Computed values

DD-RSH-CAM run on cubic inverse perovskite Ca₃GeO, substitutional F impurity at the O site (F_{O}) (remark: further charges may be stable) finished: (+/0) level relative to the valence band maximum = 0.34 eV, (+/0) level's depth below the conduction band minimum = 0.00 eV
r2SCAN with HSE06 band edges run on ZnBe3Te4 [P-43m], Cr on Zn's site finished: (+/0) level relative to the valence band maximum = 0.32 eV, (+/0) level's depth below the conduction band minimum = 2.39 eV, (0/-) level relative to the valence band maximum = 1.37 eV, (0/-) level's depth below the conduction band minimum = 1.34 eV